First-principles data

Within r²SCAN, InScAg2O4 (space group P-3m1) is found to have an electrons per atom (filled shells, Ag 4d) of 9.7, a band centre from the valence band top (filled shells, Ag 4d) of -2.81 eV, an electrons per atom (filled shells, Sc 3d) of 1.2, a band centre from the valence band top (filled shells, Sc 3d) of -3.28 eV, an electrons per atom (filled shells, In 5s) of 0.5 and a band centre from the valence band top (filled shells, In 5s) of -5.55 eV.

Within r²SCAN, Rh2MnZr3 (space group Cmmm) is found to have an electrons per atom (filled shells, Zr 4d) of 3.0, a band centre from the Fermi level (filled shells, Zr 4d) of -2.59 eV, an electrons per atom (filled shells, Mn 3d) of 5.7, a band centre from the Fermi level (filled shells, Mn 3d) of -2.52 eV, an electrons per atom (filled shells, Rh 4d) of 8.3 and a band centre from the Fermi level (filled shells, Rh 4d) of -3.21 eV.

Within r²SCAN+rVV10, InBiFr2I6 (space group Fm-3m) is found to have an electrons per atom (filled shells, I 5p) of 5.4 and a band centre from the valence band top (filled shells, I 5p) of -3.21 eV.

Zn3Ag2Mg (space group C2/m) was studied in r²SCAN, where its electrons per atom (filled shells, Ag 4d) equals 9.9, its band centre from the Fermi level (filled shells, Ag 4d) equals -5.56 eV, its electrons per atom (filled shells, Zn 3d) equals 10 and its band centre from the Fermi level (filled shells, Zn 3d) equals -7.86 eV.

Within r²SCAN, Zr4HfSc2 (space group R3m) is found to have an electrons per atom (filled shells, Sc 3d) of 1.8, a band centre from the Fermi level (filled shells, Sc 3d) of -0.95 eV, an electrons per atom (filled shells, Hf 5d) of 3.0, a band centre from the Fermi level (filled shells, Hf 5d) of -1.62 eV, an electrons per atom (filled shells, Zr 4d) of 3.1 and a band centre from the Fermi level (filled shells, Zr 4d) of -1.33 eV.

Within r²SCAN, Pt2Zr2Ge (space group P4/mbm) is found to have an electrons per atom (filled shells, Zr 4d) of 2.9, a band centre from the Fermi level (filled shells, Zr 4d) of -3.15 eV, an electrons per atom (filled shells, Pt 5d) of 8.9, a band centre from the Fermi level (filled shells, Pt 5d) of -4.23 eV, an electrons per atom (filled shells, Ge 4s) of 1.5 and a band centre from the Fermi level (filled shells, Ge 4s) of -8.78 eV.

Within r²SCAN, Cu6GeTaS8 (space group P63mc) is found to have an electrons per atom (filled shells, Cu 3d) of 9.7, a band centre from the Fermi level (filled shells, Cu 3d) of -2.12 eV, an electrons per atom (filled shells, Ge 4s) of 1.3, a band centre from the Fermi level (filled shells, Ge 4s) of -10.34 eV, an electrons per atom (filled shells, Ge 4p) of 2.1 and an electrons per atom (filled shells, Ta 5d) of 4.0.

Within r²SCAN, Sn4PdRh3 (space group Pm) is found to have an electrons per atom (filled shells, Rh 4d) of 8.5, a band centre from the Fermi level (filled shells, Rh 4d) of -2.40 eV, an electrons per atom (filled shells, Pd 4d) of 9.3, a band centre from the Fermi level (filled shells, Pd 4d) of -3.46 eV, an electrons per atom (filled shells, Sn 5s) of 1.4 and a band centre from the Fermi level (filled shells, Sn 5s) of -7.58 eV.

Within r²SCAN, Al3Ta2 (space group C2/m) is found to have an electrons per atom (filled shells, Ta 5d) of 4.2, a band centre from the Fermi level (filled shells, Ta 5d) of -2.07 eV, an electrons per atom (filled shells, Al 3p) of 2.2 and a band centre from the Fermi level (filled shells, Al 3p) of -3.54 eV.

Within r²SCAN, ZnRa2TeO6 (space group Fm-3m) is found to have an electrons per atom (filled shells, O 2p) of 5.2 and a band centre from the valence band top (filled shells, O 2p) of -1.75 eV.

Within r²SCAN, Mg4Ca3Si4 (space group Immm) is found to have an electrons per atom (filled shells, Si 3p) of 4.3 and a band centre from the Fermi level (filled shells, Si 3p) of -2.49 eV.

Within r²SCAN+rVV10, C14H14Br4O5 (space group P-1) is found to have an electrons per atom (filled shells, C 2p) of 2.6, a band centre from the valence band top (filled shells, C 2p) of -5.20 eV, an electrons per atom (filled shells, H 1s) of 0.5, a band centre from the valence band top (filled shells, H 1s) of -6.36 eV, an electrons per atom (filled shells, O 2p) of 4.7 and a band centre from the valence band top (filled shells, O 2p) of -4.90 eV.

Within r²SCAN+U, PuBa3O6 (space group P21/c) is found to have an electrons per atom (filled shells, O 2p) of 4.9 and a band centre from the valence band top (filled shells, O 2p) of -2.28 eV.

Sn2InMg9 (space group P4/mmm) was studied in r²SCAN, where its electrons per atom (filled shells, In 5s) equals 1.7, its band centre from the Fermi level (filled shells, In 5s) equals -5.61 eV, its electrons per atom (filled shells, In 5p) equals 3.6, its band centre from the Fermi level (filled shells, In 5p) equals -2.46 eV, its electrons per atom (filled shells, Sn 5s) equals 1.8 and its band centre from the Fermi level (filled shells, Sn 5s) equals -7.51 eV.

Pt4Ir (space group R-3m) was studied in r²SCAN, where its electrons per atom (filled shells, Ir 5d) equals 7.8, its band centre from the Fermi level (filled shells, Ir 5d) equals -3.62 eV, its electrons per atom (filled shells, Pt 5d) equals 8.9 and its band centre from the Fermi level (filled shells, Pt 5d) equals -3.58 eV.

W3V2Ta (space group P4/mmm) was studied in r²SCAN, where its electrons per atom (filled shells, Ta 5d) equals 4.0, its band centre from the Fermi level (filled shells, Ta 5d) equals -2.29 eV, its electrons per atom (filled shells, V 3d) equals 3.9, its band centre from the Fermi level (filled shells, V 3d) equals -1.56 eV, its electrons per atom (filled shells, W 5d) equals 5.0 and its band centre from the Fermi level (filled shells, W 5d) equals -2.13 eV.

C8H8N6O3 (space group P-1) was studied in r²SCAN+rVV10, where its electrons per atom (filled shells, C 2p) equals 2.4, its band centre from the valence band top (filled shells, C 2p) equals -5.62 eV, its electrons per atom (filled shells, H 1s) equals 0.6, its band centre from the valence band top (filled shells, H 1s) equals -6.49 eV, its electrons per atom (filled shells, O 2p) equals 4.5 and its band centre from the valence band top (filled shells, O 2p) equals -3.17 eV.

TlPdLa (space group P-62m) was studied in r²SCAN, where its electrons per atom (filled shells, La 5d) equals 2.1, its band centre from the Fermi level (filled shells, La 5d) equals -2.18 eV, its electrons per atom (filled shells, La 4f) equals 0.2, its band centre from the Fermi level (filled shells, La 4f) equals -1.64 eV, its electrons per atom (filled shells, Pd 4d) equals 9.3 and its band centre from the Fermi level (filled shells, Pd 4d) equals -3.10 eV.

PdZn2Al (space group P63/mmc) was studied in r²SCAN, where its electrons per atom (filled shells, Pd 4d) equals 9.5, its band centre from the Fermi level (filled shells, Pd 4d) equals -4.18 eV, its electrons per atom (filled shells, Zn 3d) equals 10, its band centre from the Fermi level (filled shells, Zn 3d) equals -7.60 eV, its electrons per atom (filled shells, Al 3p) equals 2.8 and its band centre from the Fermi level (filled shells, Al 3p) equals -3.63 eV.

Within r²SCAN, AuPd2Ti (space group Pmmn) is found to have an electrons per atom (filled shells, Ti 3d) of 2.7, a band centre from the Fermi level (filled shells, Ti 3d) of -2.26 eV, an electrons per atom (filled shells, Pd 4d) of 9.3, a band centre from the Fermi level (filled shells, Pd 4d) of -3.18 eV, an electrons per atom (filled shells, Au 5d) of 9.6 and a band centre from the Fermi level (filled shells, Au 5d) of -5.12 eV.

Sn13Ca3 (space group Amm2) was studied in r²SCAN, where its electrons per atom (filled shells, Sn 5s) equals 1.7, its band centre from the Fermi level (filled shells, Sn 5s) equals -6.77 eV, its electrons per atom (filled shells, Sn 5p) equals 2.6 and its band centre from the Fermi level (filled shells, Sn 5p) equals -2.99 eV.

AuPt3La2Ge4 (space group P-4m2) was studied in r²SCAN, where its electrons per atom (filled shells, La 5d) equals 2.2, its band centre from the Fermi level (filled shells, La 5d) equals -2.74 eV, its electrons per atom (filled shells, La 4f) equals 0.2, its band centre from the Fermi level (filled shells, La 4f) equals -2.07 eV, its electrons per atom (filled shells, Pt 5d) equals 8.9 and its band centre from the Fermi level (filled shells, Pt 5d) equals -3.86 eV.

BaCuOsO5 (space group C2/c) was studied in r²SCAN+U, where its electrons per atom (filled shells, O 2p) equals 5.0 and its band centre from the Fermi level (filled shells, O 2p) equals -4.16 eV.

Within r²SCAN+rVV10, Bi3Hf4Te (space group Pmmn) is found to have an electrons per atom (filled shells, Te 5s) of 1.7, a band centre from the Fermi level (filled shells, Te 5s) of -12.11 eV, an electrons per atom (filled shells, Te 5p) of 4.2 and a band centre from the Fermi level (filled shells, Te 5p) of -3.86 eV.